Computed values

r2SCAN meta-GGA gives Ag3In [I4/mmm] a volume of the conventional unit cell of 146.7 Å³ and a number of formula units Z of 2.
r2SCAN meta-GGA predicts that Ni3Pt7Cu2 [Fmmm] has a cell volume V (Z = 4) of 656.6 Å³.
r2SCAN+rVV10 gives Dy3S2Cl5 [Pnma] a cell volume of 914.4 Å³, a number of formula units Z of 4 and a volume per atom of 22.86 Å³.
r2SCAN+rVV10 predicts that Li4Zn5Si3 [P-6m2] has a volume of the conventional unit cell (12 atoms) of 176.6 Å³ and a volume per atom of 14.72 Å³.
SOGGA predicts that CuAt [F-43m] has a unit-cell volume (Z = 4) of 229.7 Å³.
r2SCAN meta-GGA predicts that dititanium trioxide (Ti2O3) [Immm] has a unit cell volume (Z = 2) of 105.1 Å³ and a volume per atom of 10.51 Å³.
DFT (PBEsol) gives Al2PN [P-4m2] a unit cell volume of 59.04 Å³ and a number of formula units Z of 1.
r2SCAN meta-GGA predicts that ReAlGe [I4mm] has a conventional cell volume (6 atoms) of 85.32 Å³.
r2SCAN+rVV10 predicts that Ag9MgAl7Se16 [P-43n] has a unit-cell volume (Z = 2) of 1587 Å³.
vdW-DF2 gives In5AlP5Sb [P3m1] a volume of the unit cell (Z = 1) of 347.8 Å³.
r2SCAN meta-GGA gives zinc-blende tin monocarbide a cell volume V (Z = 4) of 128.7 Å³.
r2SCAN meta-GGA predicts that BaY2O3 [C2/m] has a unit-cell volume of 191.1 Å³ and a number of formula units Z of 2.
revTPSS predicts that Li4Mg8GaAg3 [Pm-3m] has a unit-cell volume (Z = 1) of 289.1 Å³.
r2SCAN+rVV10 gives K2CdTe2 [Ibam] a cell volume V (20 atoms) of 748.2 Å³ and a volume per atom of 37.41 Å³.
DFT-LDA gives Ti2PtCuIn2 [P-6m2] a unit cell volume (Z = 1) of 97.20 Å³ and a volume per atom of 16.20 Å³.
r2SCAN meta-GGA predicts that Na3LaBr6 [R3] has a unit cell volume (hexagonal axes, 30 atoms) of 972.6 Å³.